First-principles data

| Crystal | Symmetry | Method | Remark | Result |
|---|---|---|---|---|
| orthorhombic B2Ru | - | r2SCAN | - | cell volume (6 atoms) 53.88 Å³ |
| Al4Pt4Sr3 | Cmcm | r2SCAN | - | conventional cell volume (44 atoms) 981.2 Å³; volume per atom 22.30 Å³ |
| 4H-Ge | P63/mmc | PET-OMAD-S (machine-learned potential) | - | unit cell volume (8 atoms) 182.3 Å³; volume per atom 22.78 Å³ |
| MoRe2Ti | Fm-3m | r2SCAN | - | volume of the unit cell 241.0 Å³; number of formula units Z 4; volume per atom 15.06 Å³ |
| F6LiNaNp | P-31c | r2SCAN | - | conventional cell volume 250.4 Å³; number of formula units Z 2; volume per atom 13.91 Å³ |
| tetragonal FeTe | P4/nmm | BEEF-vdW | - | cell volume 98.28 Å³; number of atoms in the cell 4; volume per atom 24.57 Å³ |
| CaPdTe | F-43m | rVV10 | - | unit cell volume (Z = 4) 305.1 Å³ |
| AgCNO | P21/m | LDA | doubtful: it relaxed to a cell whose proportions differ from the given one's by over 8% | cell volume 107.5 Å³; number of formula units Z 2 |
| CaAlSi | P4/nmm | PET-OMat-S (machine-learned potential) | - | cell volume V 127.2 Å³; number of formula units Z 2; volume per atom 21.20 Å³ |
| K2LiI2Br | Immm | PET-OMat-S (machine-learned potential) | - | volume of the unit cell (Z = 2) 454.4 Å³ |
| Ge2SeSnTe2 | P3m1 | PBEsol | - | unit-cell volume (6 atoms) 156.3 Å³ |
| F5NiSr | C2/c | r²SCAN+U | - | conventional cell volume 424.8 Å³; number of formula units Z 4 |
| Ge5SiV2W | P1 | PBEsol | - | volume of the conventional unit cell 127.7 Å³; number of atoms in the cell 9; volume per atom 14.19 Å³ |
| Co2FeGa2Ir2Ti | P-4m2 | r2SCAN | - | cell volume 105.3 Å³; number of atoms in the cell 8 |
| Br2Ca2ClFILi | P21/m | r²SCAN+rVV10 | - | unit cell volume 402.7 Å³; number of formula units Z 2 |
| AuBa6Cd | I4/mmm | PET-MAD-S 1.6 (machine-learned potential) | - | unit cell volume (Z = 2) 772.5 Å³ |
| Zr2Cu3AgSn4 | C222 | PBEsol | - | cell volume V 383.0 Å³; number of atoms in the cell 20 |
| Br10ORb3Re2 | I4/mmm | r²SCAN+rVV10 | - | unit cell volume 1003 Å³; number of formula units Z 2 |
| TaTiN2 | Cm | PBEsol | - | volume of the conventional unit cell 197.9 Å³; number of atoms in the cell 16 |
| P2Pt8Sr | C2/m | r2SCAN | - | volume of the unit cell 361.5 Å³; number of atoms in the cell 22; volume per atom 16.43 Å³ |
| S3SeSnV | Ima2 | r2SCAN | - | cell volume (Z = 4) 535.0 Å³ |
| AlInMg | Imma | HISS | - | unit cell volume 267.0 Å³; number of formula units Z 4 |
| Cu | Fm-3m | r2SCAN | - | volume of the conventional unit cell 45.72 Å³; number of atoms in the cell 4 |
| BiNaSr | F-43m | PBEsol+D3 | - | cell volume 444.5 Å³; number of formula units Z 4 |